We ran r2SCAN+rVV10 on Cs₂SrCaCl₆ (Fm3̄m, #225) and found that its εp of occupied Cs states is -6.00 eV.